DFT results

MACE-MPA-0 (machine-learned potential) predicts that GaSbO3 (space group R3m) has a unit-cell volume (hexagonal axes) of 200.2 Å³ and a number of formula units Z of 3.
PBEsol predicts that Sr₃In₂O₅Se (space group No. 123) has a unit cell volume (11 atoms) of 189.8 Å³.
r²SCAN+rVV10 gives IrSbTe4 (space group P1) a cell volume V of 2038 Å³ and a number of formula units Z of 12.
r²SCAN predicts that Cu₂S (space group No. 90) has a volume of the conventional unit cell of 103.1 Å³ and a number of atoms in the cell of 6.
r²SCAN gives Sn₄As₃ (space group No. 166) a conventional cell volume (hexagonal axes, Z = 3) of 533.4 Å³.
r²SCAN gives Li₄MgGa (space group No. 191) a unit cell volume (Z = 1) of 102.5 Å³.
r²SCAN gives Al₂SiTe (space group No. 33) a unit-cell volume (Z = 4) of 422.4 Å³.
PBE predicts that In2GaP3 (space group Cm) has a unit cell volume of 587.8 Å³ and a number of atoms in the cell of 24.
HSE06 gives MnWO4 (space group P2/c) a cell volume of 139.1 Å³ and a number of formula units Z of 2.
r²SCAN gives Mn5Ni (space group Amm2) a unit cell volume (Z = 2) of 160.9 Å³.
HSE06 predicts that MgAlFe₂Ni₄C₂ (space group No. 139) has a cell volume V of 206.7 Å³, a number of formula units Z of 2 and a volume per atom of 10.33 Å³.
r²SCAN predicts that Zr₅RhSb₃ (space group No. 193) has a unit cell volume of 381.2 Å³ and a number of atoms in the cell of 18.
r²SCAN gives Nd₃Cu₄Ge₄ (space group No. 71) a unit cell volume of 412.7 Å³ and a number of atoms in the cell of 22.
PBE0 predicts that Ca₄Zn₃HgAs₄ (space group No. 1) has a volume of the conventional unit cell of 284.8 Å³ and a number of formula units Z of 1.
r²SCAN predicts that Pt7Cu (space group Fm-3m) has a cell volume V of 475.8 Å³ and a number of formula units Z of 4.
PET-OMat-S (machine-learned potential) predicts that Ca₃YLu₂Co₆ (space group No. 65) has a volume of the unit cell of 455.6 Å³ and a number of formula units Z of 2.
PBEsol predicts that OsGe (space group P213) has a volume of the conventional unit cell (8 atoms) of 116.7 Å³.
HISS predicts that AlInGa₂N₂As₂ (space group No. 6) has a conventional cell volume of 135.6 Å³ and a number of formula units Z of 1.
PBEsol gives Mn2FeSi (space group P4/mmm) a unit cell volume of 42.51 Å³, a number of formula units Z of 1 and a volume per atom of 10.63 Å³.
MACE-MPA-0 (machine-learned potential) predicts that Ba2MgRh (space group R3m) has a unit cell volume (hexagonal axes) of 478.0 Å³ and a number of formula units Z of 3.
HSE06 predicts that Rb₃Sb₂Br₉ (space group No. 164) has a volume of the unit cell (Z = 1) of 538.4 Å³ and a volume per atom of 38.46 Å³.
PBEsol0 gives Ga4GeAs2Se (space group I-42m) a unit cell volume of 362.0 Å³, a number of atoms in the cell of 16 and a volume per atom of 22.63 Å³.
r²SCAN predicts that YNaSn₂S₄ (space group No. 10) has a unit cell volume (Z = 1) of 188.9 Å³.
r²SCAN predicts that Ge₂SnTiO₆ (space group No. 225) has a unit cell volume of 488.5 Å³, a number of atoms in the cell of 40 and a volume per atom of 12.21 Å³.
HSEsol gives Pb4O2F2IBr (space group Cmm2) a cell volume V (Z = 2) of 444.8 Å³.
r²SCAN+rVV10 gives Hf5Bi4 (space group I4/m) a unit cell volume of 463.7 Å³ and a number of atoms in the cell of 18.
r²SCAN gives Mg₂Zn₂S₃Se (space group No. 25) a cell volume V of 174.7 Å³, a number of formula units Z of 1 and a volume per atom of 21.84 Å³.
r²SCAN predicts that Bi₈Cu₇RuO₈Se₈ (space group No. 115) has a volume of the unit cell of 560.3 Å³ and a number of formula units Z of 1.
r²SCAN gives Mg2Al2O5 (space group P-1) a volume of the conventional unit cell (Z = 4) of 340.9 Å³ and a volume per atom of 9.470 Å³.
MACE-MPA-0 (machine-learned potential) predicts that SiGe (space group No. 40) has a unit-cell volume of 347.6 Å³, a number of formula units Z of 8 and a volume per atom of 21.72 Å³.
PET-MAD-S 1.6 (machine-learned potential) predicts that Pb2BeSn2Te5 (space group P4mm) has a cell volume of 305.2 Å³ and a number of atoms in the cell of 10.
MACE-MPA-0 (machine-learned potential) gives Ba₄PdO₆ (space group No. 167) a unit cell volume (hexagonal axes, Z = 6) of 1197 Å³.